Computed values

## orthorhombic CrLaOS₂ (Pnma, No. 62)
DFT-r2SCAN results
remark: without LO-TO splitting
top optical phonon: 557 cm⁻¹